[rVV10] C₁₆H₄F₆P₂Te₂ (P1̄): unit-cell volume = 401.0 Å³, number of formula units Z = 1, volume per atom = 13.37 Å³
[r2SCAN+rVV10] Br₆CdRb₂Tl (P2₁/c): unit-cell volume (20 atoms) = 675.2 Å³, volume per atom = 33.76 Å³
[GGA-PBEsol] MgZr3Pt2PdAl2 (Amm2): unit-cell volume (Z = 2) = 319.3 Å³
[r2SCAN+D4] Cl₂FOP (P2₁/c): unit-cell volume (20 atoms) = 424.4 Å³
[GGA-PBE] Gd₃CHSe₂ (R3m): unit-cell volume (hexagonal axes) = 408.7 Å³, number of atoms in the cell = 21, volume per atom = 19.46 Å³
[GGA-PBEsol] GeO₂ (germanium dioxide) (Pccn): unit-cell volume = 393.1 Å³, number of formula units Z = 8
[optB88-vdW] Al₂₀LaV₂ (Fd3̄m): unit-cell volume = 3121 Å³, number of atoms in the cell = 184
[LDA] Mg₂As₂O₇ (magnesium pyroarsenate) (P2₁/c): unit-cell volume = 482.7 Å³, number of atoms in the cell = 44, volume per atom = 10.97 Å³